Calculated properties

LiThNSe [R-3m], +4.5% shear strain between [11-20] and [1-100] / DFT (PBEsol) / theoretical minimum vertical band gap 1.908 eV
Ba2BiInSb [No. 11] / r²SCAN+rVV10 / E_f -0.95 eV per atom
CaCuAg [P-6m2] / DFT (r2SCAN) / absorption cross section per unit volume of a small sphere in water from 400 to 700 nm 28 μm²/μm³ / absorption cross section per unit volume of a small sphere in water from 700 to 1350 nm 8.4 μm²/μm³
CuMoNbTi [No. 216] / AM05 / DOS near EF (about ±0.4 eV) 0.897 states/eV per atom
Fe3Ga3Mn2 [No. 12], (001)-oriented surface / DFT (r2SCAN) / surface energy γ 1.48 J/m²
Li8NpS6 [R-3] / DFT (r2SCAN) / minimum lithium–sulfur bond distance d_min 2.39 Å / minimum neptunium–sulfur bond distance d_min 2.70 Å
Cu2Ga4NiY [No. 166] / DFT (r2SCAN) / average Bader charge of Y 1.66 e / average Bader charge of Ni -0.38 e / average Bader charge of Cu -0.33 e / average Bader charge of Ga -0.15 e
BeEuO5Sm2 [No. 14] / DFT (r2SCAN) / bulk modulus B 154 GPa